Compound; Symmetry; Case; Functional; Eg used (HSE06+SOC, < 0 for band overlap) [eV]
Bi2Sb2Te3Se3; R3m; temperature: 600, bands: hse06, doping: 19; r²SCAN's bands fitted to HSE06's (with spin-orbit coupling); 0.18